Simulation summary

Compound  Symmetry  Functional  Peak figure of merit with holes at 600 K for the lattice scaled from 300 K
K2PdSe2  Immm  derived from AMSET without the carriers' screening of phonons (r²SCAN's bands fitted to HSE06's, with spin-orbit coupling), and from the phonons' Boltzmann equation (r²SCAN+rVV10)  0.317